Computed values

Task: estimate the r2SCAN+rVV10 result for Ba2GeSbAs (space group P21/m).
Answer: states at the Fermi level per eV per atom of its element (Ba 5d) 0.054, states at the Fermi level per eV per atom of its element (Ge 4s) 0.038, states at the Fermi level per eV per atom of its element (Ge 4p) 0.092, states at the Fermi level per eV per atom of its element (Sb 5s) 0.011, states at the Fermi level per eV per atom of its element (Sb 5p) 0.17 and states at the Fermi level per eV per atom of its element (As 4s) 0.001